{"compound": "FeSi(110) [P213] on a Cu2O(110) [Pn-3m] substrate", "method": "r2SCAN+rVV10 with HSE06 band edges", "valence offset (film less substrate) [eV]": 0.114, "conduction offset (film less substrate) [eV]": -0.383}
{"compound": "BeO(10-10) [P63mc] on a SrGeTeO6(11-20) [P312] substrate", "method": "r2SCAN+rVV10 with HSE06 band edges", "valence offset (film less substrate) [eV]": 1.17, "conduction offset (film less substrate) [eV]": 5.52}
{"compound": "CaO2(001) [I4/mmm] on a GeO2(100) [P42/mnm] substrate, lattice match 2", "method": "r2SCAN+rVV10 with HSE06 band edges", "valence offset (film less substrate) [eV]": 2.90, "conduction offset (film less substrate) [eV]": 4.26}
{"compound": "AgAlO2(11-20) [P63/mmc] on a RbSmSe2(10-14) [R-3m] substrate", "method": "r2SCAN+rVV10 with HSE06 band edges", "remark": "4f levels left out", "valence offset (film less substrate) [eV]": -1.45, "conduction offset (film less substrate) [eV]": -1.09}
{"compound": "TeO3(01-12) [R-3c] on a Ta2O5(111) [C2/c] substrate", "method": "r2SCAN+rVV10 with HSE06 band edges", "valence offset (film less substrate) [eV]": -1.40, "conduction offset (film less substrate) [eV]": -2.94}
{"compound": "Fm-3m PbS(100) on Pnma SrH2(011)", "method": "r2SCAN+rVV10 with HSE06 band edges", "valence offset (film less substrate) [eV]": 1.84, "conduction offset (film less substrate) [eV]": -1.92}
{"compound": "Lu2WO6(001) [P2/c] on an YFeO3(100) [Pnma] substrate", "method": "r2SCAN+rVV10 with HSE06 band edges", "valence offset (film less substrate) [eV]": -0.59, "conduction offset (film less substrate) [eV]": 0.52}
{"compound": "Pmc21 AlInN2(100) [wurtzite (11-20)] on F-43m GaP(110)", "method": "r2SCAN+rVV10 with HSE06 band edges", "valence offset (film less substrate) [eV]": -0.651, "conduction offset (film less substrate) [eV]": -0.349}
{"compound": "6H SiC(0001)B on a CaCrO4(110) [I41/amd] substrate", "method": "r2SCAN+rVV10 with HSE06 band edges", "valence offset (film less substrate) [eV]": 2.45, "conduction offset (film less substrate) [eV]": 1.81}
{"compound": "ZnS(110) [F-43m] on a Ca3PN(110) [Pm-3m] substrate", "method": "r2SCAN+rVV10 with HSE06 band edges", "valence offset (film less substrate) [eV]": -1.53, "conduction offset (film less substrate) [eV]": 0.26}
{"compound": "Fm-3m SrF2(111) on P-3m1 La2O2Se(0001), fit 2", "method": "r2SCAN+rVV10 with HSE06 band edges", "valence offset (film less substrate) [eV]": -4.90, "conduction offset (film less substrate) [eV]": 0.912}
{"compound": "AgAuF4(110) [I4/mcm] on a CuInS2(110) [I-42d] substrate", "method": "r2SCAN+rVV10 with HSE06 band edges", "valence offset (film less substrate) [eV]": -0.915, "conduction offset (film less substrate) [eV]": 0.198}
{"compound": "Mg2Ge(111) [Fm-3m] on an AcCl3(10-10) [P63/m] substrate", "method": "r2SCAN+rVV10 with HSE06 band edges", "valence offset (film less substrate) [eV]": 4.95, "conduction offset (film less substrate) [eV]": -0.90}
{"compound": "Fm-3m NaCl(100) on Pnma Sb2Se3(100)", "method": "r2SCAN+rVV10 with HSE06 band edges", "valence offset (film less substrate) [eV]": -2.22, "conduction offset (film less substrate) [eV]": 3.13}
{"compound": "MoS2(0001) [R3m] on a TiO2(101) [P42/mnm] substrate", "method": "r2SCAN+rVV10 with HSE06 band edges", "valence offset (film less substrate) [eV]": 1.74, "conduction offset (film less substrate) [eV]": -0.222}
{"compound": "Ba2ZnN2(001) [I4/mmm] on a LiRhO2(10-14) [R-3m] substrate", "method": "r2SCAN+rVV10 with HSE06 band edges", "valence offset (film less substrate) [eV]": 0.672, "conduction offset (film less substrate) [eV]": -1.53}